DFT results

Task: estimate the OFR2 result for SrCaNi2Si2 (space group P4mm).
Answer: V/N 20 Å³ per atom

Q: What does r²SCAN+U+rVV10 give for the silver copper plutonium chloride Ag2CuPuCl8 (space group P-1)?
A: The calculated band-gap energy is 0.5 eV.